{"compound": "SrSi6N8", "space_group": "Imm2", "system": "holes", "method": "r2SCAN + SOC", "thermopower at 300 K for a doping level of 1e+18 cm⁻³ [uV/K]": 677, "thermopower at 300 K for a doping level of 1e+19 cm⁻³ [uV/K]": 480, "thermopower at 300 K for a doping level of 1e+20 cm⁻³ [uV/K]": 288, "thermopower at 300 K for a doping level of 1e+21 cm⁻³ [uV/K]": 126}
{"compound": "UO2Cl2·H2O", "space_group": "P21/m", "method": "r2SCAN+rVV10", "ΔE_hull [meV per atom]": 6, "cohesive energy per atom [eV atom⁻¹]": 4.78, "D_calc [g/cm^3]": 4.44, "ΔE_f with SOC [eV atom⁻¹]": -2.055, "measured": "formation enthalpy -381.8 kcal/mol for UO2Cl2(H2O) (298 K)"}
{"compound": "Cu2HgGeS2Te2", "space_group": "C2", "system": "-1% biaxial strain parallel to (010)", "method": "PET-OMat-S (machine-learned potential)", "remark": "without LO-TO splitting", "ω_max(Γ) [cm^-1]": 317}
{"compound": "π-phase Mg3FeAl9Si5", "method": "r²SCAN", "compression modulus [GPa]": 90}
{"compound": "monoclinic As2Se3", "system": "+1.5% biaxial strain parallel to (010)", "method": "rVV10", "energy difference ΔE with respect to the unstrained lattice [meV per atom]": 2.442, "mean in-plane stress (negative in compression) [GPa]": 0.960}
{"compound": "HgZnSn2Bi4", "space_group": "I-4", "method": "LDA", "minimum optical phonon frequency ω_min at the Γ point (imaginary modes negative) [cm^-1]": 16.37}
{"compound": "antipolar orthorhombic ZrO2", "system": "Zr vacancy", "method": "r2SCAN with HSE06 band edges", "remark": "further charges may be stable", "emission linewidth at 300 K for electron capture by the -1 charge state [eV]": 0.81}
{"compound": "CsTl2LaF6", "space_group": "R3", "method": "HSE", "calculated direct gap E_g^dir [eV]": 5.62, "calculated E_gap with SO coupling [eV]": 5.30, "calculated SOC-corrected minimum direct gap [eV]": 5.45}
{"compound": "Bi4Te5Se", "space_group": "C2/m", "method": "r2SCAN+rVV10", "D_calc [g/cm^3]": 7.37, "energy above the convex hull of competing phases [meV per atom]": 99, "cohesive energy per atom [eV atom⁻¹]": 2.75}
{"compound": "CuV5O12", "space_group": "C2", "method": "r2SCAN+U", "bulk-to-shear modulus ratio": 2.18, "compressional wave velocity [km s⁻¹]": 5.70, "transverse speed of sound [km s⁻¹]": 3.04, "average sound velocity [km s⁻¹]": 3.40, "θ_Debye [K]": 428, "κ_min [W m-1 K-1]": 1.2}
{"compound": "Pb3Sn2S4Se", "space_group": "R3m", "system": "+1.6% biaxial strain in the (0001) plane", "method": "r²SCAN", "unit cell dimension a [Å]": 4.270, "D_calc [g/cm^3]": 6.627, "minimum first-shell distance around S [Å]": 2.931, "maximum first-shell bond length around sulfur [Å]": 3.012, "lattice strain Δd/d_0 of the (0001) planes [%]": -1.506}
{"compound": "GaNbO4", "space_group": "C2/m", "method": "GGA-PBEsol", "remark": "without LO-TO splitting", "ω_max(Γ) [cm^-1]": 904}